Within DFT (PBEsol), chalcopyrite CuAlS2 (I-42d) is found to have a volume of the unit cell (16 atoms) of 288.8 Å³.

Within DFT (PBEsol), FeCo4Ni3 (Pm) is found to have a volume of the unit cell of 83.63 Å³ and a number of formula units Z of 1.

NaInSe2 (I-42d) was studied in r2SCAN+rVV10, where its cell volume (Z = 4) equals 470.2 Å³.

Ti4SiSn (C2/m, No. 12) was studied in PET-OMAD-S (machine-learned potential), where its cell volume V equals 197.1 Å³, its number of formula units Z equals 2 and its volume per atom equals 16.42 Å³.

Within DFT (PBE), Pt3Ge2 (Cmcm, No. 63) is found to have a unit-cell volume (20 atoms) of 333.1 Å³.

Within DFT (PBEsol), Mo2AlSiGe2 (Amm2, No. 38) is found to have a unit cell volume (Z = 2) of 173.0 Å³ and a volume per atom of 14.41 Å³.

Within BLYP, Ta4PdCu (P4/mmm) is found to have a cell volume (6 atoms) of 104.6 Å³.

Pr2Al5Si (Amm2, No. 38) was studied in r2SCAN meta-GGA, where its unit cell volume equals 334.9 Å³, its number of formula units Z equals 2 and its volume per atom equals 20.93 Å³.

Within r2SCAN meta-GGA, La2Zn2O5 (Cc, No. 9) is found to have a unit-cell volume (Z = 4) of 512.6 Å³.

Within HSE06 hybrid DFT, TaAg4 (I4/m, No. 87) is found to have a conventional cell volume (10 atoms) of 172.7 Å³.

c-zirconium(IV) nitride was studied in SCAN, where its conventional cell volume equals 310.2 Å³, its number of formula units Z equals 4 and its volume per atom equals 11.08 Å³.

HgZrF6 (Fm-3m) was studied in r2SCAN meta-GGA, where its conventional cell volume equals 637.4 Å³ and its number of atoms in the cell equals 32.

Within PET-OMat-S (machine-learned potential), ZrCo2Si2 (I4/mmm) is found to have a unit-cell volume of 135.6 Å³ and a number of atoms in the cell of 10.

Within DFT (PBEsol), Ba6Sr5Ca (C2/m) (remark: doubtful: it relaxed to a cell whose proportions differ from the given one's by over 8%) is found to have a unit cell volume of 1296 Å³, a number of formula units Z of 2 and a volume per atom of 53.99 Å³.

Cu2HgSnS2Se2 (P1) was studied in r2SCAN meta-GGA, where its volume of the unit cell (Z = 2) equals 367.3 Å³.

Within r2SCAN+D3(BJ), VMo3SSe7 (Pm, No. 6) is found to have a unit-cell volume of 239.5 Å³, a number of formula units Z of 1 and a volume per atom of 19.96 Å³.

KHg(OCN)3 (Pnma, No. 62) was studied in r2SCAN meta-GGA, where its conventional cell volume (44 atoms) equals 719.0 Å³.

Within r2SCAN+rVV10, chromium niobate (Cmmm, No. 65) is found to have a volume of the conventional unit cell of 129.0 Å³ and a number of formula units Z of 2.

Rb10Te4S (I4/m, No. 87) was studied in r2SCAN+rVV10, where its unit cell volume equals 1438 Å³ and its number of formula units Z equals 2.

ScB5N6 (Amm2) was studied in PBE+D3(BJ), where its cell volume V (Z = 2) equals 225.4 Å³.

Within OFR2, Sr2SSe (R3m) is found to have a volume of the unit cell (hexagonal axes, 12 atoms) of 342.1 Å³.

Within DFT (PBE), rock salt sodium chloride (Fm-3m, No. 225) is found to have a unit cell volume (Z = 4) of 183.7 Å³.

Within PBE+D3(BJ), MgSnO2I2 (Pmm2, No. 25) is found to have a cell volume V (Z = 1) of 133.0 Å³.

Sn2S3Se (P3m1, No. 156) was studied in r2SCAN+D3(BJ), where its unit cell volume equals 142.1 Å³ and its number of atoms in the cell equals 6.

ZrPdGa (P63/mmc, No. 194) was studied in HISS+SOC, where its unit cell volume (Z = 2) equals 102.0 Å³.

Ti5SiN8 (I-4, No. 82) was studied in GFN1-xTB (tight binding), where its unit cell volume (Z = 2) equals 296.7 Å³ and its volume per atom equals 10.60 Å³.

Ti5Ge3 (P63/mcm, No. 193) was studied in BEEF-vdW, where its unit-cell volume equals 259.7 Å³, its number of atoms in the cell equals 16 and its volume per atom equals 16.23 Å³.

CuMg2AlTe4 (I-42m, No. 121) was studied in HSE06 hybrid DFT, where its volume of the unit cell (Z = 2) equals 490.1 Å³.

Within r2SCAN meta-GGA, ScP5O14 (Pnma) is found to have a unit cell volume of 956.0 Å³ and a number of formula units Z of 4.

Within PET-OMat-S (machine-learned potential), TiNbMn4 (P63mc, No. 186) is found to have a cell volume (12 atoms) of 154.9 Å³.

Within MACE-MPA-0 (machine-learned potential), Lu3TaO7 (Cmcm) is found to have a conventional cell volume (44 atoms) of 557.6 Å³.

Within EAM (force field), Ti2Cu3Al (P63/mmc, No. 194) is found to have a cell volume V of 172.6 Å³ and a number of atoms in the cell of 12.